Computed values

Q: What does r2SCAN shifted to the HSE06 gap give for hexagonal InGaO3?
A: The real part of the refractive index at 589 nm with the electric field perpendicular to c is 1.98 and the n_c(589 nm) is 1.97.

Task: estimate the r2SCAN+rVV10 result for the (001) face of Y5PTe5 [C2/m] (top layer Te, then Te and Y).
Answer: workfunction 5.1 eV

Task: estimate the r2SCAN result for D019 Mg3Al.
Answer: spectral reflectance R(λ) at 450 nm 86 %, spectral reflectance R(λ) at 550 nm 85 %, spectral reflectance R(λ) at 633 nm 85 % and spectral reflectance R(λ) at 650 nm 85 %

Q: What does HSE06 give for C2H10Br2N4OS2 [P2/c]?
A: The calculated band gap E_g is 4.5 eV.

Q: What does r2SCAN+rVV10 give for RbTl2TmI6 [R3]?
A: The ΔE(VB1–VB2) is 0.19 eV.

Task: estimate the r2SCAN+rVV10 result for BiPtS3 [P2_1/m].
Answer: formation energy from the elements -0.4 eV atom⁻¹

Task: estimate the r2SCAN result for a disordered solid solution of Ir0.5Pd0.5Si [Pnma].
Answer: formation energy from the elements -0.7 eV atom⁻¹

Task: estimate the r2SCAN+rVV10 result for Cs2Sr2NpS6 [C2/m].
Answer: calculated minimum direct energy gap 1.32 eV and calculated band gap with SOC 1.26 eV

Task: estimate the r2SCAN result for stannite-type Cu2ZnGeTe4.
Answer: formation energy from the elements -0.2 eV atom⁻¹

Q: What does r2SCAN give for KAlF4 [P2_1/m] (at T = 300 K)?
A: The median mean free path of heat carriers is 3.2 nm, the median velocity of the phonons responsible for heat conduction is 3.0 km/s and the κ-weighted median phonon relaxation time is 1.1 ps.

Task: estimate the r2SCAN+rVV10 result for amorphous Ge37Sb5Se58 (remark: a learned potential made the glass).
Answer: ρ 4.62 g cm⁻³

Task: estimate the r2SCAN result for Ca2Rh3Sb [R-3m] (remark: metallic, and in good metals electrons carry most of the heat).
Answer: electronic contribution to the thermal conductivity at 300 K (Wiedemann–Franz law) 21 W/m·K, B/G 2.37, P-wave velocity V_P 4.99 km/s, transverse elastic wave velocity v_t 2.59 km/s, average speed of sound 2.90 km/s, T_D 324 K and theoretical minimum κ_L 0.79 W/m·K

Q: What does r2SCAN+rVV10 give for C11H16ClNO2 [P-1]?
A: The occupation n_2p per N atom is 3.1, the normalized first moment of the occupied N 2p projected density of states about the VBM is -6.28 eV, the occupation n_3p per Cl atom is 5.7 and the normalized first moment of the occupied Cl 3p projected density of states about the VBM is -0.29 eV.

Task: estimate the r2SCAN+rVV10 result for Tl2Cu2ThSe4 [C2/m].
Answer: thallium electric field gradient (V_zz) -3.49 ×10²¹ V/m², η_Q(Tl) 0.49, copper electric field gradient (V_zz) 1.15 ×10²¹ V/m², η_Q(Cu) 0.30, abs(C_Q) for Cu 6.13 MHz and highest nuclear quadrupole resonance frequency of copper 3.11 MHz

Task: estimate the r2SCAN+rVV10 result for Cu2NiTe3 [P2_1/m].
Answer: avg. Bader charge (Cu) 0.21 e, avg. Bader charge (Ni) -0.03 e and avg. Bader charge (Te) -0.13 e

Q: What does r2SCAN give for LaNiGe2 [Cmcm]?
A: The occupation n_4s per Ge atom is 1.4, the occupied Ge 4s band center relative to the Fermi level is -8.76 eV, the occupation n_4p per Ge atom is 2.8 and the occupied Ge 4p band center relative to the Fermi level is -3.05 eV.

Task: estimate the r2SCAN result for HfW2/ZnTe (001).
Answer: areal energy density of the interface 0.93 J m⁻²

Q: What does r2SCAN+rVV10 give for YHf2O5Cl [P21/c]?
A: The B_0 is 84 GPa.

Task: estimate the r2SCAN result for VAuGa [P2_1/m].
Answer: DOS at E_F with SOC 0.39 per eV per atom

Q: What does r2SCAN give for SrCaPtZn [Amm2] (remark: metallic, and in good metals electrons carry most of the heat)?
A: The B/G is 2.16, the P-wave velocity V_P is 3.38 km/s, the transverse elastic wave velocity v_t is 1.81 km/s, the average speed of sound is 2.02 km/s, the T_D is 201 K and the theoretical minimum κ_L is 0.44 W/m·K.

Task: estimate the r2SCAN result for CaCu2(P2O7)2 [P-1].
Answer: occupation n_3d per Cu atom 9.0, normalized first moment of the occupied Cu 3d projected density of states about the VBM -2.57 eV, occupation n_3p per P atom 1.1, normalized first moment of the occupied P 3p projected density of states about the VBM -5.34 eV, occupation n_2p per O atom 5.0 and normalized first moment of the occupied O 2p projected density of states about the VBM -3.02 eV

Q: What does r2SCAN+rVV10 give for K2ScPuS4 [P2/m]?
A: The electron DOS mass m_de is 14 m0, the effective density of states in the conduction band at 300 K is 1.3e+21 per cm³, the splitting between the lowest CB and the next like-spin CB is 0.04 eV, the hole effective mass is 22 m0, the m*_DOS,h is 8.8 m0 and the N_v at 300 K is 6.5e+20 per cm³.

Q: What does r2SCAN+rVV10 give for Tl3Pu3SnS8 [R-3m]?
A: The volume is 28 Å³/atom.

Task: estimate the r2SCAN+rVV10 with dielectric-dependent hybrid r2SCAN band edges result for the I-42d MgSiAs2 (101)/I-42d AgAlSe2 (101) heterointerface, fit 3 (remark: this method missed its lab check).
Answer: valence band offset E_v(MgSiAs2) − E_v(AgAlSe2) 0.26 eV and conduction band offset E_c(MgSiAs2) − E_c(AgAlSe2) -0.54 eV